Computed values

ScGaS2Se (P2/m) was studied in PET-OMat-S (machine-learned potential), where its volume of the unit cell equals 113.6 Å³ and its number of atoms in the cell equals 5.
Within DFT (LDA), Na₃LiF₄ (Pm3̄m, #221) is found to have a volume of the conventional unit cell (8 atoms) of 86.31 Å³.
La3InTe2 (Cmcm) was studied in r2SCAN+rVV10, where its unit cell volume (Z = 4) equals 805.7 Å³.
Within DFT-HSE06, Zn6Pd3O6(BO3)2 (Cmmm) is found to have a cell volume V of 559.8 Å³, a number of formula units Z of 2 and a volume per atom of 12.17 Å³.
Ag₄Br₂ClF₂ (C2/m, #12) was studied in DFT-r2SCAN, where its unit-cell volume (Z = 2) equals 377.5 Å³ and its volume per atom equals 20.97 Å³.
Within rVV10, C₁₄H₂₄Sn₂ (C2/m, #12) is found to have a unit cell volume of 855.6 Å³, a number of atoms in the cell of 80 and a volume per atom of 10.69 Å³.
strontium pernitride (I4/mmm, #139) was studied in DFT-HSE06, where its conventional cell volume (6 atoms) equals 93.00 Å³.
Within AM05, KAgTiF₆ (P312, #149) is found to have a unit-cell volume of 161.4 Å³ and a number of formula units Z of 1.